Q: What does r2SCAN+rVV10 give for SrSc2Se4 in Pnma?
A: The field gradient Vzz (Sr) is 0.79 ×10²¹ V/m², the field gradient's asymmetry (Sr) is 0.45, the quadrupole coupling size (Sr) is 5.79 MHz and the highest NQR line (Sr) is 0.950 MHz.

Q: What does r2SCAN+rVV10 give for Sr2ZnP2 in Ibam?
A: The vibrational free energy (50 K) is 30 meV/atom, the vibrational free energy (100 K) is 26 meV/atom, the vibrational free energy (200 K) is 6 meV/atom, the vibrational free energy (298 K) is -24 meV/atom, the vibrational free energy (600 K) is -161 meV/atom and the vibrational free energy (1000 K) is -402 meV/atom.